First-principles data

CaMgMo2N6 in P1
functional: PET-OMAD-S (machine-learned potential)
min. optical phonon freq. at Γ (imag. as negative): 111.0 cm-1

Rb3NaCu2F9 in P-3m1
functional: r2SCAN
ΔE_f: -2.51 eV per atom

HfPdNiAl in F-43m
functional: PBEsol
reflectance (589 nm): 40.80 %
index of refraction n for 589 nm light: 3.150
imaginary refractive index (589 nm): 2.016
index of refraction n for 193 nm light: 1.736
imaginary refractive index (193 nm): 2.460

K2AuBi in Cmcm, orthorhombic
functional: HSE06 + SOC
σ_a/τ (undoped, 900 K): 0.0018 ×10¹⁸ per Ω m s
intrinsic b-axis conductivity normalised by the relaxation time τ at 900 K: 0.0035 ×10¹⁸ per Ω m s
intrinsic electrical conductivity in the c direction divided by the relaxation time at 900 K: 0.0095 ×10¹⁸ per Ω m s

AgZnAsO4 in I-4, tetragonal, Si_As center
functional: HSE06
remark: further charges may be stable
(0/-) level relative to the valence band maximum: 0.80 eV
(0/-) level's depth below the conduction band minimum: 2.01 eV

MgHg2CdSe4 in I-42m, tetragonal, Ni_i center
functional: r2SCAN+rVV10, against HSE06's band edges
distance of the deepest charge transition level from the closer band edge: 0.38 eV

silver gallium diselenide (AgGaSe2) in P42/m, tetragonal
functional: SevenNet-0 (machine-learned potential)
ΔE_f: -0.40 eV per atom
measured: AgGaSe2 (I-42d): formation enthalpy -239.4 kJ/mol (298 K, EMF)

Ca3Ni2Ge7 in Cmmm
functional: r2SCAN
cell volume per atom: 18.8 Å^3/atom